BeCdSi2Sb4 (I-4); DFT (r2SCAN); magnetic moment 0.00 μB/formula unit
MnNi6As (P4/mmm); DFT (r2SCAN); magnetic moment 6.97 μB/formula unit
MnCu4In (F-43m); hybrid DFT (HSE06); magnetic moment per formula unit 4.34 μB
cerium hexaboride (CeB6) (Pm-3m); DFT (r2SCAN) (remark: other calculations of this phase find no net moment); total magnetic moment per formula unit 0.91 μB
InVCl4 (C2/c); r2SCAN+U+rVV10; total spin moment per formula unit 2.00 μB
CuCdSi3As5 (P21); r2SCAN+rVV10; net moment 0.00 μB per formula unit
Ca3N22 (Cmmm); DFT (r2SCAN); total spin moment 0.00 μB/formula unit
MgSc2S3 (Immm); DFT (r2SCAN); net moment 0.00 μB/formula unit
aluminum rubidium sulfate (RbAl(SO4)2) (P-3m1); DFT (r2SCAN); magnetic moment 0.00 μB per formula unit
NaBeSb (P63/mmc); DFT (r2SCAN); total magnetic moment 0.00 μB/formula unit
Sc3TiAu4 (P4/mmm); DFT (r2SCAN) (remark: another spin order may be lower); net magnetic moment 1.40 μB/formula unit
NdSmMg2Ag4 (P4/mmm); DFT (PBE) (remark: 4f moments left out); net moment per formula unit 0.00 μB